amorphous SiO2, H on O's site, mean over sites / HSE (remark: this method missed its lab check; a learned potential made the glass; HSE06 spreads holes too much in silica; only 1 of 6 sites gave a value) / +1 → 0 charge transition level above the valence band top, atoms fixed in the relaxed structure of charge state +1 6.15 eV / Ec − E_vert(+1→0) 1.42 eV
CdAs2 (Pna21), at 300 K / r²SCAN+rVV10 / a-axis lattice thermal conductivity 4.6 W m⁻¹ K⁻¹ / lattice thermal conductivity κl in the b direction 4.2 W m⁻¹ K⁻¹ / lattice thermal conductivity along the c axis 4.7 W m⁻¹ K⁻¹
ordered Mg0.75Cd0.25TiN2 (P1) / r²SCAN / length of lattice vector a 5.208 Å / length of lattice vector b 5.787 Å / cell length c 6.779 Å / crystal density 3.973 g cm⁻³ / average nearest-neighbor distance ⟨dNN⟩ 1.971 Å
NaNO2 (Imm2) / r²SCAN / mean on-site force constant Φii of Na 46 N/m / mean on-site force constant Φii of N 604 N/m / mean on-site force constant Φii of O 348 N/m
CoRh4Pt5 (Pmmm) / r²SCAN / shear modulus 101 GPa / elastic modulus 268 GPa / Poisson's ratio σ 0.32 / crystal density 16.7 g cm⁻³ / bulk modulus −V(∂P/∂V) 252 GPa / AU 0.60
AlBr2I (P-1), at 2 GPa / HSE06+D3(BJ) / computed lowest direct band-gap energy E_dir 4.692 eV
HfTa2Sb (Cmcm), NSP calculation / r²SCAN / crystal density 13.85 g cm⁻³ / cohesive energy per atom 6.51 eV atom⁻¹ / D(EF) 0.475 per eV per atom
Ca3MgAl8 (R3m) / anisotropic Eliashberg theory in r²SCAN / anisotropic Migdal–Eliashberg critical temperature Tc (r²SCAN, SOC-corrected where applicable) 0.7 K
CdZn2SeTe2 (P2) / GGA-PBEsol / formation enthalpy -0.34 eV atom⁻¹
Cu2HgSnTe3Se (Cm) / r²SCAN+rVV10 / V/N 28.3 Å³/atom
KHSO5·H2O (C2/c) / r²SCAN+rVV10 / nearest-neighbour H–O distance 0.98 Å / shortest O–O distance 1.45 Å / nearest-neighbour S–O distance 1.45 Å / nearest-neighbour K–O distance 2.72 Å
LiCdScCl6 (P-31c) / r²SCAN shifted to the HSE06 gap / threshold energy for direct absorption of 1 per micrometer 5.24 eV / computed energy difference ΔE (absorption onset minus band gap) 0.03 eV / threshold energy for direct absorption of 10 per micrometer 5.34 eV / direct optical absorption coefficient α at λ = 589 nm 0.00 per μm / ideal solar cell efficiency for a 0.5 μm thick absorber with direct absorption only 0.0 %